| crystal | symmetry | system | method | direction-averaged surface stress (tensile positive) [N/m] |
|---|---|---|---|---|
| CrB-type BV (001) surface | - | top layer BV, then BV | r2SCAN | 2.8 |
| rhombohedral GeP3 (0001) surface | R-3m | top layer Ge, then 3 P | r2SCAN | 1.1 |
| hexagonal Mg9Si5 (10-10) surface | P63/m | top layer 2 Mg, then Mg3Si3 | r2SCAN | 0.3 |
| tetragonal Ni2Pt3Zn (100) surface | P4/mmm | top layer a half-occupied layer of Ni2Zn, then 3 Pt | r2SCAN | 1.6 |
| tetragonal As3Cd4Cs (102) surface | P4/mmm | top layer Cd, then Cd and As | r2SCAN+rVV10 | 0.2 |
| tetragonal Au2Si2Th (101) surface | I4/mmm | top layer a half-occupied layer of Th, then Au | r2SCAN | 1.6 |
| triclinic Ca8In3 (010) surface | P-1 | top layer a half-occupied layer of Ca2In, then Ca | r2SCAN | 0.6 |
| C15 Ir2Y (100) surface | Fd-3m | top layer a half-occupied layer of Ir, then Y | r2SCAN | 2.6 |
| orthorhombic Cr2GaV (100) surface | Ama2 | top layer a half-occupied layer of Cr, then VCrGa, pattern: 1 of 2 that end so | r2SCAN | 1.1 |
| Au2InGa | P21/m | (100) surface, ending in 2 Au over In | r2SCAN | 0.6 |
| tetragonal As2BaFeNi (001) surface | I-4m2 | top layer a half-occupied layer of Ba, then As | r2SCAN | 0.6 |
| tetragonal Cu2MgSnTe4 (001) surface | I-42m | top layer a half-occupied layer of Cu, then 2 Te | r2SCAN+rVV10 | 0.1 |